When Li$_{4}$IrO$_{5}$ in #2 is calculated with HSE06, the theoretical band-gap energy is 2.1 eV.
We ran r²SCAN on Rh$_{2}$NbSi in #123 and found that its theoretical band-gap energy is 0.0 eV.
When WMo$_{4}$Fe in #123 is calculated with r²SCAN, the theoretical band-gap energy is 0.0 eV.
We ran r2SCAN+rVV10 on La$_{4}$Be$_{5}$B$_{11}$O$_{27}$F in #1 and found that its theoretical band-gap energy is 5.0 eV.
We ran PBEsol0 on NaAg$_{3}$HfTe$_{4}$ in #215 (+0.8% uniaxial strain along [001]) and found that its theoretical band-gap energy is 3.0 eV.
When K$_{2}$MgBr$_{3}$F in #71 is calculated with HSE06, the theoretical band-gap energy is 5.3 eV.
When SnAs4Se7 in P-3m1 is calculated with HSE06, the theoretical band-gap energy is 0.5 eV.
When NiTa$_{2}$F$_{12}$ in #2 is calculated with HSE06, the theoretical band-gap energy is 6.3 eV.